Computed values

- Zr6OsIn2 (P-62m): r2SCAN (remark: the magnetic order is undecided) total spin moment 0.64 μB per formula unit
- Rh8Zn (I4/mmm): r2SCAN total spin moment 3.58 μB per formula unit
- Li2SrMgF6 (R-3): HSE06 total spin moment 0.00 μB per formula unit
- Co3Cu2Ni3 (#31): PBEsol (remark: another spin order may be lower) total spin moment 6.55 μB per formula unit
- AlFeSn (#107): MN15-L (remark: other calculations of this phase find no net moment) total spin moment 1.32 μB per formula unit
- Au3Gd (#221): r2SCAN total spin moment 0.00 μB per formula unit
- Cu2FePt9 (#123): PBEsol (remark: another spin order may be lower) total spin moment 3.98 μB per formula unit
- Al2CaO4 (#146): r2SCAN total spin moment 0.00 μB per formula unit
- CdIn2SiP4 (I-42m): r²SCAN+rVV10 total spin moment 0.00 μB per formula unit
- UPTe (I4/mmm): r2SCAN (remark: other calculations of this phase find no net moment) total spin moment 1.89 μB per formula unit
- LiCu2Si (Fm-3m): r2SCAN total spin moment 0.00 μB per formula unit
- Hf2O7Sc2 (#20): HSE06 total spin moment 0.00 μB per formula unit
- Mg3Sc (#217): PBE total spin moment 0.00 μB per formula unit
- AlF6InMn (#149): r²SCAN+U total spin moment 5.00 μB per formula unit
- Li3MgMn2N3 (#44): r²SCAN+rVV10 total spin moment 0.00 μB per formula unit
- BaNi2O8P2 (#148): PW91 total spin moment 0.00 μB per formula unit